First-principles data

r2SCAN meta-GGA run on Ca3Ni6Zn2 (Im-3m) finished: bulk modulus = 87 GPa